Simulation summary

Q: What does PBEsol+DMFT give for VB (Pnma)?
A: The calculated band gap is 0.0 eV.
Measurements on VB (Cmcm) find a band gap of 0 eV (metallic, no gap).